{"formula": "ReKO2F4", "sg": "P-421m", "xc": "hybrid DFT (HSE06)", "calculated minimum direct band gap [eV]": 5.09, "calculated SOC-corrected band gap [eV]": 4.97, "calculated spin-orbit-corrected direct band-gap energy [eV]": 4.97}